Calculated properties

According to r²SCAN, ZnCdHg2Te4 [P-42m] has a unit cell volume of 268.5 Å³, a number of formula units Z of 1 and a volume per atom of 33.56 Å³.